Simulation summary

Calculations on Fe3Al(110) deposited on GdScO3(001) with r2SCAN+rVV10 yield a shortest distance across the interface of 1.92 Å and a dipole potential step across the interface of 1.76 eV.